r²SCAN run on Mn3CAs (Cmcm) finished: density of states at the Fermi level = 0.36 per eV per atom